Computed values

Crystal	Space group	Method	Result
Rh-Al compound RhAl$_{3}$	P6$_{3}$/mmc, no. 194	PBEsol+DMFT	linear specific heat coefficient γ 1.692 mJ/(mol K²)
In$_{2}$SiF$_{6}$	Fmmm, no. 69	r²SCAN+rVV10	phonon contribution to the entropy (T = 50 K) 49.5 J/(mol K); phonon contribution to the entropy (T = 100 K) 108.0 J/(mol K); phonon contribution to the entropy (T = 200 K) 195.3 J/(mol K); phonon contribution to the entropy (T = 298 K) 261.9 J/(mol K); phonon contribution to the entropy (T = 600 K) 400.5 J/(mol K); phonon contribution to the entropy (T = 1000 K) 510.3 J/(mol K)